With r²SCAN+rVV10, we obtain for orthorhombic Ba2Ge2Bi (space group Cmmm, #65) a real part of the dielectric constant at a wavelength of 633 nm of 3.8 and an imaginary relative permittivity (2nk) at 633 nm of 13. Calculations on orthorhombic ordered Nb3W0.5Mo0.5 (space group Amm2, #38) with r2SCAN yield a real part of the dielectric constant at a wavelength of 633 nm of -3.1 and an imaginary relative permittivity (2nk) at 633 nm of 22. Calculations on monoclinic Zn2SnTe2Se2 (space group P2, #3) (at 6 GPa) with PBEsol yield a minimum optical phonon frequency ω_min at the Γ point (imaginary modes negative) of 40.48 cm-1. Calculations on tetragonal lanthanum nickel copper silicide (La2NiCu3Si4) (space group P-4m2, #115) with r2SCAN yield a C11 of 215 GPa, a C12 of 57.7 GPa, a C13 of 82.8 GPa, a C33 of 184 GPa, a C44 of 87.2 GPa and a C66 of 66.6 GPa. Calculations on hexagonal zinc monoxide (space group P6_3mc, #186) with r2SCAN yield a B/G ratio of 3.63, a longitudinal speed of sound of 5.99 km s⁻¹, a shear-wave speed cs of 2.69 km s⁻¹, a Debye velocity of 3.03 km s⁻¹, a Debye temp. of 397 K and a lower limit of lattice thermal conductivity of 1.2 W m-1 K-1. Experiment gives ZnO (hexagonal, point group 6mm, P63mc) a longitudinal speed of sound of 6400 m/s, or 6.4 km/s (single crystal, extensional mode). Experiment gives ZnO (wurtzite, P63mc) a transverse speed of sound of 2945 m/s, or 2.945 km/s and a Debye temperature of 416 K (calorimetric, low-temperature limit). With r²SCAN+rVV10 with HSE06 band edges, we obtain for cubic GeTe (111) on top of tetragonal BaSe3 (100) a ΔEv (GeTe relative to BaSe3) of 1.83 eV and a ΔEc (GeTe relative to BaSe3) of 0.25 eV. Calculations on tetragonal La4YBi5 intermetallic (space group I4/m, #87) with r²SCAN+rVV10 yield a 5d orbital population per La atom (occupied states) of 1.9, a 4f orbital population per La atom (occupied states) of 0.2, an EF-referenced center of mass of the occupied La 4f partial DOS of -1.20 eV, a 4d orbital population per Y atom (occupied states) of 1.8, a 6s orbital population per Bi atom (occupied states) of 1.6 and an EF-referenced center of mass of the occupied Bi 6s partial DOS of -10.32 eV. With r²SCAN+U, we obtain for tetragonal barium calcium manganese oxide (BaCaMn2O5) (space group P4/mmm, #123) (at 300 K) a phonon thermal conductivity (κph) of 8.7 W m-1 K-1, a kL (no isotope scattering) of 8.8 W m-1 K-1, a lattice contribution to the thermal conductivity with 100 nm grains of 6.1 W m-1 K-1, a thermal diffusivity α (lattice only) of 3.2 mm²/s, a CV per unit volume of 2.70 MJ/(m³ K) and an anharmonic phonon linewidth as a percentage of phonon frequency (weighted by heat capacity) of 1.7. Calculations on trigonal Mg6RhAg2 intermetallic (space group P-3m1, #164) with r2SCAN yield a N_4d(EF) of Rh in states/(eV·Rh atom) of 0.58 and a N_4d(EF) of Ag in states/(eV·Ag atom) of 0.038. Calculations on cubic perovskite caesium calcium chloride (space group Pm-3m, #221) with r²SCAN+rVV10 yield a Vzz at the Cs nucleus of 0.00 ×10²¹ V/m², a Vzz at the Ca nucleus of 0.00 ×10²¹ V/m², a Vzz at the Cl nucleus of 3.09 ×10²¹ V/m², an electric field gradient asymmetry η at the chlorine nucleus of 0.00, a size of the Cl NMR quadrupolar coupling CQ of 6.11 MHz and a highest nuclear quadrupole resonance frequency of chlorine of 3.05 MHz. Calculations on rhombohedral cobalt fluorosilicate (space group R-3, #148) with r²SCAN+U yield a Co c-axis RMS displacement at 298 K of 0.083 Å, a u_rms,⊥c(Co, 298 K) of 0.081 Å, a Si c-axis RMS displacement at 298 K of 0.072 Å, a u_rms,⊥c(Si, 298 K) of 0.077 Å, a F c-axis RMS displacement at 298 K of 0.104 Å and a u_rms,⊥c(F, 298 K) of 0.103 Å. Calculations on hexagonal LaCo3Ni2 intermetallic (space group P6/mmm, #191) with r²SCAN with spin–orbit coupling yield an orbital moment μL of Co for spins parallel to the c axis of 0.098 Bohr magnetons, an orbital moment μL of Ni for spins parallel to the c axis of 0.037 Bohr magnetons, an orbital moment μL of Co for spins parallel to the a axis of 0.078 Bohr magnetons and an orbital moment μL of Ni for spins parallel to the a axis of 0.041 Bohr magnetons. With r2SCAN, we obtain for the ScAs–Si (110) interface an interfacial energy of 0.99 J/m^2. With r2SCAN, we obtain for TbScGe2O7 (space group C2) an electron effective mass in a direction tilted 21 degrees from the c axis of 0.42 m_0, a me* at 7° from [101] of 0.52 m_0 and an electron effective mass me* along the b direction of 0.53 m_0. Calculations on tetragonal CsPO2N2H4 (space group P4_32_12, #96) with r2SCAN yield an average frequency weighted by the Cs partial VDOS of 62 cm-1, an average frequency weighted by the P partial VDOS of 597 cm-1, an average frequency weighted by the O partial VDOS of 463 cm-1, an average frequency weighted by the N partial VDOS of 588 cm-1 and an average frequency weighted by the H partial VDOS of 1714 cm-1. With r2SCAN, we obtain for the (110) surface of Ca5AuZn2 (space group I4/mcm) (ending in half a plane of Ca2Au2 over 2 Ca) a surface relaxation Δz of the outer Au atoms (relative to the slab center, outward positive) of -0.47 Å and a surface relaxation Δz of the outer Ca atoms (relative to the slab center, outward positive) of 0.20 Å.